Computed values

compound	space group	system	functional	remark	result
zinc molybdenum fluoride (ZnMoF6)	R-3	-	r2SCAN+U	-	net spin moment 0.2 μ_B/atom
TeAsCl	P6_3mc	sheet, 2-layer-thick film	rVV10	doubtful	surface EA 7.0 eV
Pt	P6_3/mmc	-	PBEsol	-	mean density of states in a window of roughly ±0.2 eV centred on EF 1.753 states/eV per atom; average electron speed at the Fermi level 3.365 10⁵ m/s
rubidium potassium bismuth sulfide (RbK2Bi3S6)	P-3m1	-	HSE06	-	theoretical energy gap 2.1 eV